When triclinic nickel chromium vanadium oxide NiCrV₄O₁₂ (space group P1) is calculated with r²SCAN+U, the magnetic moment is 0.11 μB per atom. When Ca2La2Mn2O9 (space group P321) is calculated with hybrid DFT (HSE06) (remark: the magnetic order is undecided), the magnetic moment is 0.13 μB per atom. When monoclinic EuCu₂Al intermetallic (space group C2/m) is calculated with HISS, the magnetic moment is 1.86 μB per atom. When orthorhombic manganese iron fluoride MnFeF₄ (space group Pnc2) is calculated with r²SCAN+U, the magnetic moment is 0.00 μB per atom. We ran DFT-PBEsol on tetragonal Mn3 Si1 Te4 (space group I-42m) (remark: not the ground state) and found that its magnetic moment is 1.63 μB per atom. When monoclinic Pa1 Po3 Rb2 (space group C2/m) is calculated with r²SCAN+rVV10, the magnetic moment is 0.00 μB per atom. We ran DFT (r2SCAN) on Ca9In2O12 (space group Cmcm) and found that its magnetic moment is 0.00 μB per atom. When monoclinic strontium copper rhodium oxide Sr₃CuRhO₆ (space group C2/c) is calculated with DFT (r2SCAN), the magnetic moment is 0.00 μB per atom. When CoRh2O4 (space group Fd-3m) is calculated with r²SCAN+U, the magnetic moment is 0.00 μB per atom. We ran r²SCAN+U on Sr8Ti5Tc3O24 (space group Pmmm) and found that its magnetic moment is 0.00 μB per atom. When cubic niobium gallium antimonide Nb₆GaSb (space group Pm-3) is calculated with DFT (r2SCAN), the magnetic moment is 0.12 μB per atom. We ran DFT (r2SCAN) on tetragonal Ta₂Ru₃Ga intermetallic (space group P4/mmm) and found that its magnetic moment is 0.00 μB per atom. We ran r²SCAN+rVV10 on tetragonal lanthanum cerium silver antimonide LaCeAg₂Sb₄ (space group P4mm) and found that its magnetic moment is 0.10 μB per atom. When orthorhombic Ti₂Co₂Pt intermetallic (space group Cmcm) is calculated with DFT (r2SCAN), the magnetic moment is 0.00 μB per atom. We ran r²SCAN+rVV10 on monoclinic Ba2 Ge1 Te4 (space group P2₁/m) and found that its magnetic moment is 0.00 μB per atom. We ran DFT (r2SCAN) on CrPd2Si3 (space group Pmc21) and found that its magnetic moment is 0.00 μB per atom.